When IrInSr2O6 in C2/m, no. 12 is calculated with r²SCAN, the elastic constant C46 is -12.4 GPa.
When SbF5 in I4/m, no. 87 is calculated with r²SCAN+D3(BJ), the mass density is 4.546 g/cm3, the mean nearest-neighbour (NN) spacing is 1.886 Å, the a is 6.264 Å, the cell length c is 4.035 Å and the mean distance d_avg of the 5 nearest atoms from the Sb site is 1.891 Å.
We ran r²SCAN on Ni4LaSi in Cmmm, no. 65 and found that its average partial charge on lanthanum by Bader partitioning is 1.44 e, its average partial charge on nickel by Bader partitioning is -0.36 e and its average partial charge on silicon by Bader partitioning is -0.01 e.
When Ir2CsAs2 in I4/mmm, no. 139 is calculated with r²SCAN, the number of electrons in occupied 4p states per As atom is 3.6 and the centroid of the occupied As 4p PDOS (EF = 0) is -4.70 eV.
When Mn3NaRb2F12 in P-1, no. 2 is calculated with r²SCAN+U, the average volume per atom is 15 Å³/atom.
When Ti3VC3N in R3m is calculated with r²SCAN, the formation energy is -1.2 eV per atom.
We ran HSE on Al4As3Bi in P-43m and found that its theoretical minimum direct energy gap is 0.988 eV.
When Cu3PdLa2P4 in P-4m2, no. 115 is calculated with r²SCAN (remark: metallic, and in good metals electrons carry most of the heat), the bulk-to-shear modulus ratio is 2.85, the longitudinal speed of sound is 5.02 km s⁻¹, the S-wave velocity VS is 2.45 km s⁻¹, the vm is 2.76 km s⁻¹, the Debye temperature TD is 319 K and the glass limit of κ_lat is 0.83 W/(m·K).
When C12H20CuN12Na2O18 in P-1, no. 2 is calculated with r²SCAN+rVV10, the Cu magnetic moment is 0.68 μ_B.
We ran r²SCAN on Sr5Sb3 in P6_3/mcm, no. 193 and found that its bulk modulus K is 33 GPa.
We ran r²SCAN+rVV10 with HSE06 band edges on Sn vacancy in MgIn2SnAs4 in I-42m and found that its zero-phonon line (ZPL) for hole capture at q = +1 is 0.60 eV, its reorganisation energy λ for hole capture by a centre of charge +1 is 0.56 eV, its mean phonon energy of the q → q + 1 hole-capture transition with q = +1 is 10 meV, its lower bound on the HR factor for hole capture at charge +1 is 53.2 and its classical nonradiative hole-trapping barrier (defect charge +1 before capture) is 0.00 eV.
We ran r²SCAN on ZnCuYP2 in P3m1, no. 156 and found that its square of the largest thickness-shear coupling factor k is 2.3 %, its maximum effective transverse piezoelectric stress constant of a clamped thin film is 0.55 C/m2 and its highest figure of merit for piezoelectric energy harvesting is 1.4 GPa.